Calculated properties

intermetallic Mg5PdAu4 (P4/mmm, no. 123) by r2SCAN meta-GGA -> energy above hull (E_hull) 1 meV per atom, cohesive energy 3.27 eV per atom, D(EF) 0.27 per eV per atom, unenhanced Sommerfeld coefficient γ 6.4 mJ/(mol K²), density 9.85 g/cm3, DFT+SOC formation energy -0.640 eV per atom
barium vanadium nitride (Ba2VN3) (Cmce, no. 64) by r2SCAN meta-GGA -> 50 K vibrational entropy 19.2 J/(mol K), 100 K vibrational entropy 54.0 J/(mol K), 200 K vibrational entropy 112.2 J/(mol K), 298 K vibrational entropy 156.6 J/(mol K), 600 K vibrational entropy 248.4 J/(mol K), 1000 K vibrational entropy 321.6 J/(mol K)
intermetallic Sr2Ga7Sn (P-4m2, no. 115) by r2SCAN meta-GGA -> energy above hull (E_hull) 39 meV per atom, cohesive energy 3.10 eV per atom, D(EF) 0.25 per eV per atom, unenhanced Sommerfeld coefficient γ 5.9 mJ/(mol K²), density 5.82 g/cm3, DFT+SOC formation energy -0.425 eV per atom
intermetallic Cu2Al3 (P-3m1, no. 164) by r2SCAN meta-GGA -> energy above hull (E_hull) 29 meV per atom, cohesive energy 3.91 eV per atom, D(EF) 0.19 per eV per atom, unenhanced Sommerfeld coefficient γ 2.25 mJ/(mol K²), density 4.75 g/cm3
titanium vanadium carbide (TiV2C2) (R-3m, no. 166) by r2SCAN meta-GGA -> energy above hull (E_hull) 8 meV per atom, cohesive energy 6.59 eV per atom, D(EF) 0.29 per eV per atom, unenhanced Sommerfeld coefficient γ 3.45 mJ/(mol K²), density 5.46 g/cm3
VZrPtS6 (P3m1), on the lattice of HfZrPtS6 by PBEsol+DMFT -> electronic specific heat coefficient 63.702 mJ/(mol K²)
Ni2Pt (C2/m) by r2SCAN meta-GGA -> energy above hull (E_hull) 38 meV per atom, cohesive energy 5.06 eV per atom, D(EF) 1.15 per eV per atom, unenhanced Sommerfeld coefficient γ 8.13 mJ/(mol K²), density 13.98 g/cm3, DFT+SOC formation energy -0.061 eV per atom
cobalt zinc arsenide (Co6ZnAs4) (P-6m2, no. 187) by r2SCAN meta-GGA -> energy above hull (E_hull) 116 meV per atom, cohesive energy 3.80 eV per atom, D(EF) 0.41 per eV per atom, unenhanced Sommerfeld coefficient γ 10.7 mJ/(mol K²), density 8.60 g/cm3
barium rhodium antimonide (BaRhSb) (P213, no. 198) by r2SCAN+rVV10 -> energy above hull (E_hull) 18 meV per atom, cohesive energy 4.51 eV per atom, D(EF) 0.25 per eV per atom, unenhanced Sommerfeld coefficient γ 1.74 mJ/(mol K²), density 6.98 g/cm3, DFT+SOC formation energy -0.890 eV per atom
Ta4SnC2P (P-6m2, no. 187) by r2SCAN meta-GGA -> energy above hull (E_hull) 86 meV per atom, cohesive energy 7.33 eV per atom, D(EF) 0.38 per eV per atom, unenhanced Sommerfeld coefficient γ 7.12 mJ/(mol K²), density 12.77 g/cm3, DFT+SOC formation energy -0.613 eV per atom
CoAu3Ni3 (Imm2) by PBEsol+DMFT -> electronic specific heat coefficient 88.34 mJ/(mol K²)
Ti4Co7Ni (P2/m) by PBEsol+DMFT -> electronic specific heat coefficient 62.05 mJ/(mol K²)